DFT-r2SCAN gives Ti2PdPtGa2 (space group P-6m2, No. 187) a states at Fermi level with spin-orbit coupling of 0.40 per eV per atom.

DFT-r2SCAN gives BaPt2InGa (space group P4/nmm, No. 129) a states at Fermi level with spin-orbit coupling of 0.50 per eV per atom.

r²SCAN+rVV10 gives Tl2CrPaSe4 (space group P2/m, No. 10) a states at Fermi level with spin-orbit coupling of 0.32 per eV per atom.

DFT-r2SCAN gives ScCo4Sn4Ge2 (space group I-42m, No. 121) a states at Fermi level with spin-orbit coupling of 0.44 per eV per atom.

DFT-r2SCAN predicts that SrRhPb (space group C2/m, No. 12) has a states at Fermi level with spin-orbit coupling of 0.45 per eV per atom.

DFT-r2SCAN gives ScHfIrPd (space group F-43m, No. 216) a states at Fermi level with spin-orbit coupling of 0.54 per eV per atom.

DFT-r2SCAN gives NpIr3B2 (space group P6/mmm, No. 191) a states at Fermi level with spin-orbit coupling of 0.41 per eV per atom.

DFT-r2SCAN predicts that Sc7Ir2Se2 (space group Imm2, No. 44) has a states at Fermi level with spin-orbit coupling of 0.51 per eV per atom.